DFT results

Bi2SnTe (P4/nmm)
functional: r2SCAN+rVV10
zz component of the Sn electric-field-gradient tensor in its principal axis system: -6.63 ×10²¹ V/m²
quadrupole asymmetry parameter for tin: 0.01
zz component of the Te electric-field-gradient tensor in its principal axis system: 2.23 ×10²¹ V/m²
quadrupole asymmetry parameter for tellurium: 0.04

Zn2ICl3 (Pmm2)
functional: HSE06
theoretical Eg: 2.81 eV

Hf6ON2 (P-31m)
functional: r²SCAN
imaginary dielectric function ε2 (interband only) at 0.5 eV: 61
imaginary dielectric function ε2 (interband only) at 0.75 eV: 35
imaginary dielectric function ε2 (interband only) at 1 eV: 23
imaginary dielectric function ε2 (interband only) at 1.25 eV: 18
imaginary dielectric function ε2 (interband only) at 1.5 eV: 13
imaginary dielectric function ε2 (interband only) at 2 eV: 14

GeSiC2 (R3m), under 10 GPa pressure
functional: GGA-PBEsol
remark: without LO-TO splitting
highest phonon wavenumber at q = 0 (without LO–TO splitting): 974 1/cm

Ti4Sc9N14 (P-1)
functional: r²SCAN
mass per unit volume: 4.38 g/cm^3
Fermi-level density of states: 0.099 per eV per atom

NiAlRu2 (Pmm2)
functional: MACE-MPA-0 (machine-learned potential)
cell volume per atom: 13.3 A^3/atom

Zr3RuZn2 (P-3m1), Ni substituting for Zn, 1 in 12
functional: r2SCAN+rVV10
energy of substitution: -0.03 eV

LaPd3(111) (Pm-3m)/InSe(0001) (P6_3/mmc) interface
functional: r2SCAN+rVV10
remark: this method failed a lab check: work of separation
work of interfacial separation: 1.11 J/m²

Ca2Pt3GaGe4 (P-4m2)
functional: r²SCAN
nearest-neighbour Pt–Ge distance: 2.45 Å
nearest-neighbour Ga–Ge distance: 2.59 Å
nearest-neighbour Ca–Ge distance: 3.21 Å

TaNbMo6 (P4/mmm), -1% biaxial strain in the (100) plane
functional: GGA-PBEsol
lowest zone-centre optic mode frequency (negative when imaginary): 133.1 1/cm

Mg2Ge(110) (Fm-3m)/YScO3(100) (Pnma) interface
functional: r2SCAN+rVV10
work of interfacial separation: 1.23 J/m²
smallest cross-interface atomic separation: 1.99 Å
interface dipole: 1.17 eV

C16H12N2ClF (P-1)
functional: HSE06+D3
magnetic moment: 0.00 μB per atom

Ni2Pd8Ag (C2/m)
functional: r²SCAN
site-projected magnetic moment of Ni: 1.22 Bohr magnetons

KSrSbO3 (P213)
functional: r²SCAN
mass per unit volume: 3.90 g/cm^3
decomposition energy ΔEd (compound minus competing phases): 80 meV per atom
cohesive energy: 4.34 eV/atom

Se5S (C2)
functional: r²SCAN
E_f: 0.02 eV/atom

VMoSiC3 (P3m1)
functional: PET-MAD-S 1.6 (machine-learned potential)
Voigt–Reuss–Hill shear modulus: 87.69 GPa
VRH Young's modulus: 231.2 GPa
second-order elastic constant C11: 338.8 GPa
second-order elastic constant C12: 120.9 GPa
second-order elastic constant C13: 147.1 GPa
second-order elastic constant C33: 413.7 GPa